First-principles data

r2SCAN predicts that SnPd4Mn in No. 12 has a plasma frequency of 4.67 eV, a rms Fermi velocity of 6.33 ×10⁵ m/s, a resistivity times mean free path of 14.9 ×10⁻¹⁶ Ω m², a lowest plasma frequency of 4.01 eV, a highest plasma frequency of 5.12 eV and a resistivity times mean free path along best axis of 12.7 ×10⁻¹⁶ Ω m².

r2SCAN gives Sc3Ir in Pnma a plasma frequency of 1.77 eV, a rms Fermi velocity of 2.15 ×10⁵ m/s, a resistivity times mean free path of 36.6 ×10⁻¹⁶ Ω m², a lowest plasma frequency of 1.65 eV, a highest plasma frequency of 1.91 eV and a resistivity times mean free path along best axis of 31.7 ×10⁻¹⁶ Ω m².

r2SCAN predicts that Bi2CoSc5 in No. 55 has a plasma frequency of 1.31 eV, a rms Fermi velocity of 1.95 ×10⁵ m/s, a resistivity times mean free path of 61.7 ×10⁻¹⁶ Ω m², a lowest plasma frequency of 0.87 eV, a highest plasma frequency of 1.68 eV and a resistivity times mean free path along best axis of 41.4 ×10⁻¹⁶ Ω m².

r2SCAN predicts that Ga8InAg6 in No. 148 has a plasma frequency of 5.34 eV, a rms Fermi velocity of 8.14 ×10⁵ m/s, a resistivity times mean free path of 15.1 ×10⁻¹⁶ Ω m², a lowest plasma frequency of 4.01 eV, a highest plasma frequency of 5.89 eV and a resistivity times mean free path along best axis of 12.7 ×10⁻¹⁶ Ω m².

r2SCAN gives Sc4PbC2Bi in P-6m2 a plasma frequency of 4.40 eV, a rms Fermi velocity of 5.60 ×10⁵ m/s, a resistivity times mean free path of 18.7 ×10⁻¹⁶ Ω m², a lowest plasma frequency of 0.88 eV, a highest plasma frequency of 5.35 eV and a resistivity times mean free path along best axis of 12.9 ×10⁻¹⁶ Ω m².

r2SCAN predicts that InTi4N in No. 63 has a plasma frequency of 2.38 eV, a rms Fermi velocity of 2.38 ×10⁵ m/s, a resistivity times mean free path of 22.1 ×10⁻¹⁶ Ω m², a lowest plasma frequency of 1.73 eV, a highest plasma frequency of 3.05 eV and a resistivity times mean free path along best axis of 14.3 ×10⁻¹⁶ Ω m².

r2SCAN gives Cr5P3 in No. 140 a plasma frequency of 1.47 eV, a rms Fermi velocity of 1.19 ×10⁵ m/s, a lowest plasma frequency of 1.44 eV and a highest plasma frequency of 1.48 eV.

r2SCAN predicts that Ir4PtGa5 in P4/mmm has a plasma frequency of 5.74 eV, a rms Fermi velocity of 9.17 ×10⁵ m/s, a resistivity times mean free path of 14.4 ×10⁻¹⁶ Ω m², a lowest plasma frequency of 5.40 eV, a highest plasma frequency of 6.38 eV and a resistivity times mean free path along best axis of 11.5 ×10⁻¹⁶ Ω m².

r2SCAN+U predicts that Mn3AsO8 in P63mc has a plasma frequency of 1.34 eV, a rms Fermi velocity of 1.85 ×10⁵ m/s, a resistivity times mean free path of 52.1 ×10⁻¹⁶ Ω m², a lowest plasma frequency of 1.33 eV, a highest plasma frequency of 1.35 eV and a resistivity times mean free path along best axis of 48.2 ×10⁻¹⁶ Ω m².

r2SCAN gives Sn4CuPt3Ca2 in No. 115 a plasma frequency of 4.80 eV, a rms Fermi velocity of 6.86 ×10⁵ m/s, a resistivity times mean free path of 15.1 ×10⁻¹⁶ Ω m², a lowest plasma frequency of 3.22 eV, a highest plasma frequency of 5.42 eV and a resistivity times mean free path along best axis of 11.8 ×10⁻¹⁶ Ω m².

r2SCAN predicts that Sn3NiV12 in No. 47 has a plasma frequency of 1.21 eV, a rms Fermi velocity of 0.95 ×10⁵ m/s, a resistivity times mean free path of 35.1 ×10⁻¹⁶ Ω m², a lowest plasma frequency of 1.19 eV, a highest plasma frequency of 1.23 eV and a resistivity times mean free path along best axis of 34.3 ×10⁻¹⁶ Ω m².

r2SCAN predicts that Tb2Fe12P7 in Pm has a plasma frequency of 1.24 eV, a rms Fermi velocity of 1.29 ×10⁵ m/s, a resistivity times mean free path of 45.7 ×10⁻¹⁶ Ω m², a lowest plasma frequency of 1.02 eV, a highest plasma frequency of 1.40 eV and a resistivity times mean free path along best axis of 37.2 ×10⁻¹⁶ Ω m².